First-principles data

Al-Pt-Pd compound AlPtPd2 [C2/m]; r2SCAN+SOC; unit cell volume: 116.4 Å³; number of formula units Z: 2
B-Nb2O5; PBE+D3(BJ); unit cell volume: 338.6 Å³; number of formula units Z: 4
La2ScBiO6 [Fm-3m]; DFT-r2SCAN; unit cell volume: 614.5 Å³; number of atoms in the cell: 40
Ba6AlPbSb (barium aluminum lead antimonide) [P-6]; DFT-r2SCAN; unit cell volume (9 atoms): 395.4 Å³
BGdO3 [Pnma]; DFT-r2SCAN; unit cell volume: 221.6 Å³; number of atoms in the cell: 20
B2InMoO6 [R-3]; r2SCAN+U; unit cell volume (hexagonal axes): 310.2 Å³; number of formula units Z: 3
AlCu2S2ScSe2 [C2]; DFT-HSE06; unit cell volume: 343.8 Å³; number of formula units Z: 2
D019 MoRh3 [P63/mmc]; DFT-PBE; unit cell volume (8 atoms): 114.3 Å³
Pr-Pt-Ga compound Pr2Pt3Ga5 [Ibam]; DFT-r2SCAN; unit cell volume (Z = 4): 763.6 Å³
BaBi2S4 (barium bismuth sulfide) [R-3m]; DFT (LDA); unit cell volume (hexagonal axes, 21 atoms): 552.1 Å³; volume per atom: 26.29 Å³
Ca-Au-Bi compound Ca2AuBi [Fm-3m]; DFT-r2SCAN; unit cell volume: 434.7 Å³; number of formula units Z: 4
AsGaP2Sb2 [P3m1]; DFT-PBE; unit cell volume: 183.7 Å³; number of atoms in the cell: 6
pyrite-type NiAs2 [Pa-3]; DFT-PBE; unit cell volume (12 atoms): 196.7 Å³
La2HfRh4Ge3 (lanthanum hafnium rhodium germanide) [P-4m2]; MACE-MPA-0 (machine-learned potential); unit cell volume: 195.8 Å³; number of formula units Z: 1
CSe2 [P42/mnm]; HSE06+D3; unit cell volume: 214.0 Å³; number of formula units Z: 2
C2FeO6Zn [R-3]; r2SCAN+rVV10; unit cell volume (hexagonal axes, Z = 3): 280.6 Å³